First-principles data

According to DFT (r2SCAN), Hf4CN3 (I4/mmm) has a formation energy per atom of -1.84 eV atom⁻¹.

According to DFT (r2SCAN), La2PdH3O2 (C2/m) has a volume per atom of 13.6 Å³/atom.

At the PET-OMat-S+D3(BJ) (machine-learned potential) level, a sheet of BiSbSe3 (two layers, parallel, Se over a deeper Se) shows a bilayer E_bind per unit area of 0.365 J/m^2.

At the DFT (PBEsol) level, fluorite-type ScH2 (Fm-3m) shows an electrical resistivity at 300 K of 11.2 μΩ-cm.

At the PET-OMAD-S (machine-learned potential) level, delafossite cuprous aluminate (R-3m) (+1% biaxial strain parallel to (0001), zero out-of-plane strain) shows a frequency of the lowest Γ-point optical mode (negative values denote imaginary frequencies) of 144.7 cm-1.

According to MACE-MPA-0+D3(BJ) (machine-learned potential), a sheet of Al2InGaTeSe3 (Cm) (1 layer) has a cleavage energy Ecl of 0.25 J/m^2.

At the DFT (r2SCAN) level, Mo2AlSi3 (C2) shows a density of 6.10 g/cc, a decomposition energy (negative if stable) of 43 meV atom⁻¹, a cohesive energy (E_coh) of 5.21 eV atom⁻¹ and a Fermi-level density of states of 0.52 per eV per atom.

At the derived from the RPA on formation and cohesion (on PBEsol's orbitals) level, CuPdS4 (P2/m) shows a RPA formation energy per S atom of -0.28 eV.